Calculated properties

1. TiMo2Sn [Ama2]: r2SCAN reflectivity (450 nm) 59 %, reflectivity (550 nm) 57 %, reflectivity (633 nm) 58 %, reflectivity (650 nm) 58 %
2. hexagonal Mo5Si3: r2SCAN reflectivity (450 nm) 52 %, reflectivity (550 nm) 53 %, reflectivity (633 nm) 52 %, reflectivity (650 nm) 53 %
3. In1 La3 [P63/mmc]: r2SCAN reflectivity (450 nm) 58 %, reflectivity (550 nm) 63 %, reflectivity (633 nm) 65 %, reflectivity (650 nm) 65 %
4. K2 O12 Ta1 Te3 [R-3m]: r2SCAN reflectivity (450 nm) 8 %, reflectivity (550 nm) 7 %, reflectivity (633 nm) 5 %, reflectivity (650 nm) 5 %